LaAgSn (P63/mmc) / DFT-r2SCAN / total DOS at the Fermi energy calculated with SOC: 0.17 per eV per atom
ZnMoO4 (P2/c), Mo and Zn on each other's sites, charge: 0 / DFT-r2SCAN / energy cost of swapping two nearby atoms: 3.27 eV